Calculated properties

Ge2BrCl3 [P21/m]; optB86b-vdW, at 0 K, by one route; spontaneous electric polarisation (Ps): 0.0 μC cm⁻²
tungsten sulfide tetrabromide (WSBr4) [I4]; r2SCAN+rVV10, at 0 K, by one route; spontaneous electric polarisation (Ps): 51.0 μC cm⁻²
TiO(OH)2 [Ima2]; r2SCAN+D4, at 0 K, by one route; spontaneous electric polarisation (Ps): 53.8 μC cm⁻²
Ag2HgI4 [P21]; r2SCAN, at 0 K, by one route; spontaneous electric polarisation (Ps): 15.4 μC cm⁻²